r²SCAN predicts that monoclinic MoWNi8 (space group P2/m) has a unit-cell volume (10 atoms) of 118.4 Å³.
LDA gives tetragonal Zn4SnSeTe4 (space group P4mm) a unit cell volume (Z = 1) of 252.1 Å³.
vdW-DF3-opt2 predicts that rocksalt ThN has a cell volume V of 136.8 Å³ and a number of atoms in the cell of 8.
SCAN gives cubic CoCuAl2 (space group Fm-3m) a conventional cell volume (Z = 4) of 189.8 Å³ and a volume per atom of 11.86 Å³.
r²SCAN+rVV10 predicts that orthorhombic Sc3Sb2Se (space group Immm) has a conventional cell volume of 282.0 Å³ and a number of formula units Z of 2.
r²SCAN gives monoclinic TaNbV2O10 (space group Pm) a volume of the conventional unit cell (14 atoms) of 213.1 Å³.
r²SCAN+D3 predicts that bowieite (Rh2S3) has a cell volume V of 310.8 Å³ and a number of formula units Z of 4.
SevenNet-l3i5 (machine-learned potential) gives monoclinic Zn4CuGaO6 (space group P2/m) a volume of the unit cell (12 atoms) of 124.5 Å³.
r²SCAN+U+rVV10 predicts that Cs2NaCrCl6 (space group Fm-3m) has a unit cell volume of 1065 Å³, a number of formula units Z of 4 and a volume per atom of 26.63 Å³.
EAM (force field) predicts that tetragonal W2Ni (space group I4/mcm) has a volume of the unit cell of 171.3 Å³ and a number of formula units Z of 4.
LAK gives tetragonal Pb2Ti2O5 (space group P4/mmm) a conventional cell volume of 128.9 Å³ and a number of atoms in the cell of 9.
GGA-PBEsol predicts that tetragonal Ir8CoRu (space group P4/m) has a unit-cell volume of 136.2 Å³ and a number of formula units Z of 1.
r²SCAN gives rhombohedral Ba2Zr7O16 (space group R-3) a volume of the conventional unit cell (hexagonal axes) of 988.5 Å³ and a number of atoms in the cell of 75.
vdW-DF2 predicts that trigonal HfW2O8 (space group P-3m1) has a volume of the unit cell of 190.5 Å³, a number of formula units Z of 1 and a volume per atom of 17.32 Å³.
r²SCAN+rVV10 gives tetragonal Be(NO3)2 (space group I-42d) a cell volume V of 741.2 Å³ and a number of formula units Z of 4.
MEAM (force field) gives tetragonal Si3C (space group P-4m2) a volume of the conventional unit cell (4 atoms) of 60.98 Å³ and a volume per atom of 15.25 Å³.